Simulation summary

According to AM05, an As dopant on a Ge site in CoGaGe in Pnma (12.5% As doping) has an electronic density of states near the Fermi level (within about 0.4 eV) of 0.585 states/eV per atom.
According to r2SCAN meta-GGA, K₂SnSe₃ in P1̄ (-1.5% biaxial strain parallel to (001)) has a static dielectric constant κ of 8.
At the r²SCAN+rVV10 level, a vertical PtTe₂/W₀.₂₅Mo₀.₇₅Se₂ heterostructure of monolayers shows an Eb of 15.86 meV/Å^2, an interlayer distance d of 3.644 Å and an interface dipole energy of 0.005 eV.
According to r²SCAN+rVV10, Ba₄OSe₃ in Pmm2 has a volume per atom of 33 Å³ per atom.
According to r²SCAN+rVV10 shifted to the HSE06 gap, KLiSn2Cl6 in P1 has a n (λ = 589 nm, E at 49° to a) of 1.89, a n(589 nm) at 37° from the b axis of 1.91 and a n(589 nm) at 29° from c of 1.93.
According to r2SCAN meta-GGA, CePd₂Sn₂ in P2₁/m has a plasma frequency of 3.89 eV, a Fermi velocity vF (rms) of 4.75 ×10⁵ m/s, a product of electrical resistivity ρ and carrier mean free path λ of 16.2 ×10⁻¹⁶ Ω m², a minimum plasma energy ħω_p of 3.24 eV, an ωp,max of 4.51 eV and a best-axis ρλ of 12.1 ×10⁻¹⁶ Ω m².
At the r²SCAN+rVV10 level, Y₂C electride shows a heat of formation of -0.4 eV atom⁻¹.
At the r2SCAN meta-GGA level, CoZn in Pmma shows an unscreened free-electron (Drude) plasma energy of 3.68 eV, a minimum unscreened plasma energy over polarizations of 3.42 eV, a lowest plasmon energy of 13.73 eV, a plasmonic figure of merit −ε′/ε″ at 633 nm of 0.30, a fraction of incident sunlight absorbed by an opaque specimen of 38 % and a light transmittance τv of a 10 nm layer of 24 %.
According to r2SCAN meta-GGA, ScPtIn in P-62m has an Allen-Dynes logarithmic average frequency ωln calculated with the r2SCAN functional of 11.5 meV, a defect-free London length λL with the r2SCAN functional of 68 nm, a coherence length ξ of the defect-free superconductor calculated with the r2SCAN functional of 95 nm, a superconducting gap variation over the Fermi surface (r2SCAN) of 58 % and a r2SCAN-calculated λ × mean-squared phonon energy of 173 meV².
At the r²SCAN+rVV10 shifted to the HSE06 gap level, Rb₄In₂S₅ in P1̄ shows a RI (long-wavelength limit) of 1.98, a high-frequency dielectric constant ε∞ of 3.91, a 589 nm refractive index of 2.06, a long-wavelength refractive-index anisotropy of 0.084, a 589 nm birefringence of 0.101 and an Abbe number Vd of 16.
According to SevenNet-0 (machine-learned potential), CoPdNi₂ in P6̄m2 has a lowest zone-centre optic mode frequency (negative when imaginary) of 62.21 1/cm.
According to r²SCAN+rVV10 shifted to the HSE06 gap, C₆H₄BO₂Br in C2/c has a refractive index n for 589 nm light polarised almost normal to the a–b plane of 1.55, a n (λ = 589 nm, E at 6° to a) of 1.86 and a refractive index along the b axis at 589 nm of 2.02.
At the r2SCAN meta-GGA level, Sr₂Fe₂Si₂C in C2/m (remark: metallic, and in good metals electrons carry most of the heat) shows a ratio of bulk modulus to shear modulus of 1.24, a longitudinal wave speed cL of 4.96 km s⁻¹, a transverse wave speed cT of 3.09 km s⁻¹, an average elastic wave velocity vm of 3.41 km s⁻¹, a θD of 382 K and a glass limit of κ_lat of 0.88 W/m·K.
According to r²SCAN+U, brown phase BaNd₂CuO₅ has a magnitude of the Cu quadrupole coupling constant of 6.64 MHz and a highest pure quadrupole resonance frequency of copper of 3.68 MHz.
At the r²SCAN+U+rVV10 level, Na₄MnCl₆F in I4̄m2 shows a splitting between the top valence band and the next same-spin band of 0.49 eV.
According to r²SCAN+U, Cr4(P4O13)(PO4)(P2O7) in P-1 has an average atomic basin volume of chromium from Bader analysis of 7.5 Å³, an average atomic basin volume of phosphorus from Bader analysis of 2.8 Å³ and an average atomic basin volume of oxygen from Bader analysis of 14.8 Å³.